{"compound": "Cd3O2S", "space_group": "Cc", "system": "Cd on S's site", "method": "r²SCAN with HSE06 band edges", "double donor level (2+/1+) above Ev [eV]": 1.09, "double donor level (2+/1+) below Ec [eV]": 0.05, "donor level (1+/0) above Ev [eV]": 1.13, "donor level (1+/0) below Ec [eV]": 0.01}
{"compound": "Ca2ThPuN4", "space_group": "P2/m", "method": "DFT (r2SCAN)", "principal component of the electric field gradient at the thorium site [×10²¹ V/m²]": 34.3, "asymmetry parameter of the electric field gradient at Th": 0.10, "absolute value of the nuclear quadrupole coupling constant of thorium [MHz]": 2581, "max. NQR freq. (Th) [MHz]": 773}
{"compound": "LaVO4", "space_group": "P21/c", "system": "Mg on La's site", "method": "DD-RSH-CAM", "triple donor level (3+/2+) above Ev [eV]": 1.41, "triple donor level (3+/2+) below Ec [eV]": 5.27, "double donor level (2+/1+) above Ev [eV]": 2.16, "double donor level (2+/1+) below Ec [eV]": 4.52, "transition level (1+/1−) above Ev [eV]": 2.43, "transition level (1+/1−) below Ec [eV]": 4.26}
{"compound": "SiSSe", "space_group": "P21/c", "system": "uniaxial ε_[001] = +2%, ε⊥ = 0", "method": "r²SCAN+D3(BJ)", "remark": "doubtful", "hole effective mass (harmonic mean over directions) [mₑ]": 1.959}
{"compound": "V2SiO5", "space_group": "I41/amd", "method": "hybrid DFT (HSE06)", "HSE06 Young's modulus [GPa]": 233, "shear modulus μ [GPa]": 89, "bulk modulus [GPa]": 205, "G_min [GPa]": 76.9}
{"compound": "Hf2AsP(11-20) slab", "space_group": "P63/mmc", "system": "7.4 Å thick layer", "method": "DFT (PBEsol)", "surface formation energy [J/m^2]": 1.9}
{"compound": "AgTl2AsSe4", "space_group": "P1", "method": "r²SCAN+rVV10", "principal component of the electric field gradient at the silver site [×10²¹ V/m²]": 15.4, "asymmetry parameter of the electric field gradient at Ag": 0.17, "principal component of the electric field gradient at the arsenic site [×10²¹ V/m²]": 1.45, "asymmetry parameter of the electric field gradient at As": 0.10, "absolute value of the nuclear quadrupole coupling constant of arsenic [MHz]": 10.9, "max. NQR freq. (As) [MHz]": 5.46}
{"compound": "Sn4C", "space_group": "I41/a", "method": "DFT (r2SCAN)", "net magnetic moment μ [μB per atom]": 0.0}